DFT results

formula & space group & functional & remark & formation energy referenced to the Fd3̄m phases of BaLa₂O₄ and BaLa₂S₄ [meV atom⁻¹] \\
\hline
Ba2La4S7O & R3m & HSE06 & doubtful: it includes the strain energy of another functional's geometry & 29.26 \\